Crystal & Space group & Method & Remark & Magnetic moment [μB per formula unit] \\
\hline
CuCrTeO6 & P42nm & DFT (r2SCAN) & - & 1.00 \\
Mn$_{2}$FeB$_{2}$ & Cmmm & vdW-DF-cx & - & 5.53 \\
KFe$_{2}$IO$_{6}$ & R3 & vdW-DF2 & - & 0.00 \\
La$_{2}$CuZn & Fm$\bar{3}$m & DFT (PBEsol) & - & 0.00 \\
Ca$_{3}$Os$_{4}$Ge$_{4}$ & I$\bar{4}$3m & DFT (r2SCAN) & - & 0.00 \\
MoHg$_{5}$Se$_{2}$ & P$\bar{3}$m1 & r²SCAN+rVV10 & - & 0.00 \\
Fe$_{4}$O$_{5}$ & Cmcm & DFT (r2SCAN) & - & 4.40 \\
MnAu8Zn2 & C2/m & DFT (r2SCAN) & - & 4.57 \\
HfV$_{2}$O$_{6}$ & C222 & DFT (PBE) & another spin order may be lower & 2.00 \\
Mn$_{6}$Co$_{5}$Ge & Cmmm & DFT (r2SCAN) & - & 26.5 \\
Mg2FeGe2 & C2/m & DFT (r2SCAN) & - & 0.00 \\
BaMg$_{3}$Ga$_{2}$Ge$_{2}$O$_{10}$Cl$_{2}$ & P$\bar{1}$ & hybrid DFT (HSE06) & - & 0.00 \\